Computed values

## CdGeAsP [I212121], calculated at 300 K
DFT (r2SCAN) results
lattice thermal conductivity along the a axis within a single 100 nm grain: 3.3 W m-1 K-1
intragranular κ_lat along the b axis (grain size 100 nm): 3.4 W m-1 K-1
lattice thermal conductivity along the c axis within a single 100 nm grain: 2.8 W m-1 K-1

## AgHg2GaS4 [I-42m], at 300 K
DFT (r2SCAN) results
lattice thermal conductivity along the a axis within a single 100 nm grain: 0.40 W m-1 K-1
intragranular κ_lat along the b axis (grain size 100 nm): 0.40 W m-1 K-1
lattice thermal conductivity along the c axis within a single 100 nm grain: 0.27 W m-1 K-1

## bismuth copper selenide (BiCu3Se4) [Pmn21], calculated at 300 K
DFT (r2SCAN) results
remark: metallic, and in good metals electrons carry most of the heat; the lattice part leaves out scattering by electrons, so may be too high
lattice thermal conductivity along the a axis within a single 100 nm grain: 1.1 W m-1 K-1
intragranular κ_lat along the b axis (grain size 100 nm): 0.80 W m-1 K-1
lattice thermal conductivity along the c axis within a single 100 nm grain: 1.1 W m-1 K-1

## clinocervantite (SbO2), calculated at 600 K
DFT (r2SCAN) results
lattice thermal conductivity along the a axis within a single 100 nm grain: 3.9 W m-1 K-1
intragranular κ_lat along the b axis (grain size 100 nm): 2.9 W m-1 K-1
lattice thermal conductivity along the c axis within a single 100 nm grain: 4.2 W m-1 K-1

## PdGeF6 [R-3], at 600 K
DFT (r2SCAN) results
lattice thermal conductivity along the a axis within a single 100 nm grain: 2.5 W m-1 K-1
intragranular κ_lat along the b axis (grain size 100 nm): 2.5 W m-1 K-1
lattice thermal conductivity along the c axis within a single 100 nm grain: 3.2 W m-1 K-1

## sodium bismuth oxide (Na3BiO4) [P2/c], calculated at 600 K
DFT (r2SCAN) results
lattice thermal conductivity along the a axis within a single 100 nm grain: 1.4 W m-1 K-1
intragranular κ_lat along the b axis (grain size 100 nm): 1.1 W m-1 K-1
lattice thermal conductivity along the c axis within a single 100 nm grain: 1.6 W m-1 K-1

## CrSn(PO4)2 [P21/m], calculated at 600 K
r²SCAN+U results
lattice thermal conductivity along the a axis within a single 100 nm grain: 1.8 W m-1 K-1
intragranular κ_lat along the b axis (grain size 100 nm): 2.0 W m-1 K-1
lattice thermal conductivity along the c axis within a single 100 nm grain: 1.8 W m-1 K-1

## MnPtTeO6 [P-31c], at 300 K
r²SCAN+U results
lattice thermal conductivity along the a axis within a single 100 nm grain: 9.5 W m-1 K-1
intragranular κ_lat along the b axis (grain size 100 nm): 9.5 W m-1 K-1
lattice thermal conductivity along the c axis within a single 100 nm grain: 3.5 W m-1 K-1

## Sr6MnN5 [P63/mcm], at 600 K
DFT (r2SCAN) results
lattice thermal conductivity along the a axis within a single 100 nm grain: 1.2 W m-1 K-1
intragranular κ_lat along the b axis (grain size 100 nm): 1.2 W m-1 K-1
lattice thermal conductivity along the c axis within a single 100 nm grain: 1.3 W m-1 K-1

## calcium manganese sulfide (Ca5MnS6) [C2/m], calculated at 300 K
DFT (r2SCAN) results
lattice thermal conductivity along the a axis within a single 100 nm grain: 2.7 W m-1 K-1
intragranular κ_lat along the b axis (grain size 100 nm): 2.4 W m-1 K-1
lattice thermal conductivity along the c axis within a single 100 nm grain: 2.8 W m-1 K-1